When monoclinic SrPd3Sb2 (#12) is calculated with r²SCAN, the strontium 4d density of states at the Fermi energy per eV per strontium atom is 0.30, the palladium 4d density of states at the Fermi energy per eV per palladium atom is 0.34, the antimony 5s density of states at the Fermi energy per eV per antimony atom is 0.037 and the antimony 5p density of states at the Fermi energy per eV per antimony atom is 0.56.
We ran r²SCAN on orthorhombic Re6OsIr (#25) and found that its total magnetic moment per atom is 0.00 μ_B/atom.